BaAu$_{2}$InBi [#119] | r2SCAN+rVV10 | V/N 27.2 A^3/atom
Bi$_{2}$Sn$_{2}$O$_{7}$ (bismuth pyrostannate) [#92] | r2SCAN+rVV10 | V/N 13.7 A^3/atom